Computed values

MoO₆V₃ in R3 | r²SCAN+U | number of 3d electrons per vanadium atom in filled states: 3.1 | centre of gravity of the occupied V 3d states with respect to the top of the valence band: -2.53 eV | number of 4d electrons per molybdenum atom in filled states: 4.1 | centre of gravity of the occupied Mo 4d states with respect to the top of the valence band: -3.45 eV | number of 2p electrons per oxygen atom in filled states: 5.0 | centre of gravity of the occupied O 2p states with respect to the top of the valence band: -4.73 eV
Cu₂MnO₄Sn in P2/m, start: HSE06 | G0W0@HSE06 | QP energy gap Eg from HSE06-based G0W0: 2.43 eV | smallest direct QP gap between same-spin bands from one-shot GW on HSE06: 2.56 eV | energy separation between spin-up and spin-down conduction band minima from one-shot GW on HSE06: 0.00 eV | valence band edge spin splitting (HSE06+G0W0): 0.00 eV
P21/c MoO2(100) on P-3m1 Ba3MgNb2O9(0001) | r²SCAN+rVV10 (remark: this method failed a lab check: work of separation) | separation work: 1.21 J/m2
CoEuOS in P6₃mc | r2SCAN | root mean square atomic displacement (Eu, ∥ c, 298 K): 0.106 Å | Eu RMS displacement ⊥ c at 298 K: 0.077 Å | root mean square atomic displacement (Co, ∥ c, 298 K): 0.088 Å | Co RMS displacement ⊥ c at 298 K: 0.091 Å | root mean square atomic displacement (O, ∥ c, 298 K): 0.089 Å | O RMS displacement ⊥ c at 298 K: 0.092 Å
CrPt₈ in I4/mmm | r2SCAN | dNN(Pt–Pt): 2.71 Å | shortest Cr–Pt bond length: 2.74 Å
As₂STe₂ in P-1, free carriers (electrons) | r²SCAN+SOC (remark: The undoped crystal's own electrons and holes change the coefficient by 10 μV/K or more up to 10¹⁸ per cm³ at 600 K and up to 10¹⁹ at 900 K, and the second set's often at heavier doping and lower temperature too. Those values hang on the gap, and on giving electrons and holes the same relaxation time. r2SCAN usually makes a gap too narrow. HSE06 gives these bands a gap of 0.74 eV) | (S²σ/τ)_max at T = 300 K subject to abs(S) ≥ 100 μV/K: 12 ×10¹⁰ W/(m K² s)
TiAl(101) on ZrO2(−111) (baddeleyite structure) | r²SCAN+rVV10 with HSE06 band edges | Ec − EF at the interface: 1.20 eV
BiGa₄Mo₄Sb₃Se₂₀ in P1, treated as non-magnetic | r²SCAN+rVV10 | V/N: 24.9 Å^3/atom
HfSc₂Te₄ in Cmmm | PBEsol | minimum optical phonon frequency ω_min at the Γ point (imaginary modes negative): 29.61 cm⁻¹
Cr₃GaMg₂S₈ in R-3m | r2SCAN | formation energy from the elements: -1.18 eV per atom
Ag₃CsSe₄Ti in P-43m | r²SCAN+rVV10 | electron DOS mass mde: 0.46 m0 | 300 K effective density of conduction-band states NC: 7.9e+18 cm^-3 | E_CB2 − E_CB1: 0.33 eV | hole effective mass mh*: 0.82 m0 | valence-band density-of-states effective mass: 2.1 m0 | effective density of states at the valence band edge at 300 K: 7.6e+19 cm^-3
Ba2Mn2As2O in C2/m, at 600 K | r2SCAN | lattice thermal conductivity κL of an individual 100 nm crystallite along the a axis: 1.6 W/m-K | b-axis κph within one 100 nm crystallite: 1.4 W/m-K | single-grain lattice thermal conductivity κl (c axis, 100 nm grain): 1.1 W/m-K
S₃SnTeZr, ultrathin sheet | r2SCAN (remark: doubtful) | workfunction: 5.70 eV
anti-bixbyite magnesium phosphide, Cu(Mg) center | r²SCAN with HSE06 band edges | ZPL energy for electron capture by the 0 charge state: 1.28 eV | relaxation energy for electron capture in charge state 0: 0.25 eV | average phonon energy for electron capture in charge state 0: 38 meV | lower limit of the Huang-Rhys parameter for electron capture at q = 0: 6.5 | classical barrier height Eb for radiationless electron capture at defect charge 0: 1.07 eV | luminescence band maximum for radiative capture of an electron by the defect with charge 0: 1.03 eV
BiO₂Y₂ in I4/mmm, +2.4% (100) biaxial strain | rev-vdW-DF2 (remark: doubtful) | energy relative to the unstrained structure: 6.983 meV atom⁻¹
AuIn₂S in R-3m | r2SCAN | number of 5d electrons per gold atom in filled states: 9.6 | mean energy of the filled gold 5d states measured from the Fermi level: -4.72 eV | number of 5s electrons per indium atom in filled states: 1.3 | mean energy of the filled indium 5s states measured from the Fermi level: -5.00 eV | number of 5p electrons per indium atom in filled states: 1.6 | number of 3p electrons per sulfur atom in filled states: 4.6
Au₂P₃ in C2/m | r2SCAN | avg. Bader charge (Au): -0.07 e | avg. Bader charge (P): 0.05 e
GeScSe₃ in R-3 | r2SCAN | bulk modulus K: 23 GPa
Cd3BeTe4 in I-42m, interstitial Cd, in the growth that favours it most | r²SCAN+rVV10 with HSE06 band edges (remark: further charges may be stable) | defect formation energy with EF halfway between the VBM and CBM: 2.07 eV
CaCo₂O₄ in Pnma, v(Co) center, Wyckoff 4c, x = 0.06, y = 0.25, z = 0.39, in the chemical potential limit that most favors the defect | r²SCAN with HSE06 band edges | E_f(q = -3, EF = E_VBM): 9.60 eV
Ba₁₃Ca₂ in P-1 | r2SCAN | elastic constant C45: 0.0 GPa | elastic constant C46: 1.2 GPa | elastic constant C56: 0.6 GPa
La2InTe in Cmcm, (010) surface | r²SCAN+rVV10 | specific surface energy: 0.57 J/m2
IrSnY₃ in Cmcm | r2SCAN | interband ε2 at 3 eV: 11 | interband ε2 at 5 eV: 7.5
τ-boride B₆Co₂₁Nb₂(100) surface, outermost layer 4 Co, subsurface 4 Co and Co₅B₄ | r2SCAN | workfunction: 4.44 eV
P₆Pd₂₀Pm₃ in Fm-3m | r²SCAN with the coupling to phonons | Sommerfeld constant γ from r2SCAN: 49.91 mJ/(mol K²)
Al₆LaPt in P4/mmm | r2SCAN | number of 5d electrons per lanthanum atom in filled states: 2.2 | mean energy of the filled lanthanum 5d states measured from the Fermi level: -2.47 eV | number of 4f electrons per lanthanum atom in filled states: 0.2 | mean energy of the filled lanthanum 4f states measured from the Fermi level: -1.39 eV | number of 5d electrons per platinum atom in filled states: 9.0 | mean energy of the filled platinum 5d states measured from the Fermi level: -4.66 eV
Cl₆CuTl₂V in P-3m1 | r²SCAN+U+rVV10 | total magnetic moment per atom: 0.20 μB/atom
BaF₇Nb in P2₁/m, p-type carriers | r²SCAN+SOC (remark: The holes are so heavy that they may hop rather than move in bands, which the calculation assumes) | S (600 K, doping 1e+18 cm⁻³): 837 uV/K | S (600 K, doping 1e+19 cm⁻³): 639 uV/K | S (600 K, doping 1e+20 cm⁻³): 441 uV/K | S (600 K, doping 1e+21 cm⁻³): 245 uV/K
K₄P₂S₉V in Pna2₁ | r²SCAN+rVV10 shifted to the HSE06 gap | calculated optical absorption onset relative to Eg: 0.30 eV | energy at which direct absorption first reaches 10 per micrometre: 3.54 eV | coefficient of direct absorption for 589 nm light: 0.00 per μm | ideal solar cell efficiency for a 0.5 μm thick absorber with direct absorption only: 9.9 %
Cu2InAlSe4 in I-4, holes | r²SCAN+SOC (remark: The undoped crystal's own electrons and holes change the coefficient by 10 μV/K or more up to 10¹⁸ per cm³ at 600 K and up to 10¹⁹ at 900 K, and the second set's often at heavier doping and lower temperature too. Those values, of which some even have their sign reversed, hang on the gap, and on giving electrons and holes the same relaxation time. r2SCAN usually makes a gap too narrow. HSE06 gives these bands a gap of 1.42 eV) | (S²σ/τ)_max at T = 300 K subject to abs(S) ≥ 100 μV/K: 17 ×10¹⁰ W/(m K² s)
Bi₂O₆Se in Ccce | r2SCAN | valence-band separation Ev1 − Ev2: 0.00 eV
Ca2LaAl9 in R-3m | r2SCAN | avg. Bader vol. (Ca): 14.6 Å³ | avg. Bader vol. (La): 23.9 Å³ | avg. Bader vol. (Al): 21.4 Å³